Nb$_{7}$Ti [I4/mmm, #139] was studied in DFT (r2SCAN), where its imaginary dielectric function ε$_{2}$ (interband only) at 3 eV equals 18 and its imaginary dielectric function ε$_{2}$ (interband only) at 5 eV equals 17.
Within DFT (r2SCAN), Al$_{2}$AuRu [P4/mmm, #123] is found to have an imaginary dielectric function ε$_{2}$ (interband only) at 3 eV of 8.8 and an imaginary dielectric function ε$_{2}$ (interband only) at 5 eV of 9.0.
Within DFT (r2SCAN), Au$_{3}$Pd$_{4}$Zr$_{2}$ [C2/m, #12] is found to have an imaginary dielectric function ε$_{2}$ (interband only) at 3 eV of 18 and an imaginary dielectric function ε$_{2}$ (interband only) at 5 eV of 8.9.
IrRh$_{6}$Sc [Fm$\bar{3}$m, #225] was studied in DFT (r2SCAN), where its imaginary dielectric function ε$_{2}$ (interband only) at 3 eV equals 14 and its imaginary dielectric function ε$_{2}$ (interband only) at 5 eV equals 7.3.
Al$_{3}$Ca$_{2}$GaIr$_{2}$ [Cm, #8] was studied in DFT (r2SCAN), where its imaginary dielectric function ε$_{2}$ (interband only) at 3 eV equals 8.9 and its imaginary dielectric function ε$_{2}$ (interband only) at 5 eV equals 4.6.
Within DFT (r2SCAN), MgRu$_{3}$Y$_{4}$ [P4/mmm, #123] is found to have an imaginary dielectric function ε$_{2}$ (interband only) at 3 eV of 12 and an imaginary dielectric function ε$_{2}$ (interband only) at 5 eV of 8.1.
Within DFT (r2SCAN), Ta4GaAl [P4/mcc] is found to have an imaginary dielectric function ε$_{2}$ (interband only) at 0.5 eV of 37, an imaginary dielectric function ε$_{2}$ (interband only) at 0.75 eV of 30, an imaginary dielectric function ε$_{2}$ (interband only) at 1 eV of 25, an imaginary dielectric function ε$_{2}$ (interband only) at 1.25 eV of 24, an imaginary dielectric function ε$_{2}$ (interband only) at 1.5 eV of 26 and an imaginary dielectric function ε$_{2}$ (interband only) at 2 eV of 23.
In$_{4}$Pd$_{3}$Ru [P4/mmm, #123] was studied in DFT (r2SCAN), where its imaginary dielectric function ε$_{2}$ (interband only) at 0.5 eV equals 47, its imaginary dielectric function ε$_{2}$ (interband only) at 0.75 eV equals 34, its imaginary dielectric function ε$_{2}$ (interband only) at 1 eV equals 29, its imaginary dielectric function ε$_{2}$ (interband only) at 1.25 eV equals 20, its imaginary dielectric function ε$_{2}$ (interband only) at 1.5 eV equals 16 and its imaginary dielectric function ε$_{2}$ (interband only) at 2 eV equals 10.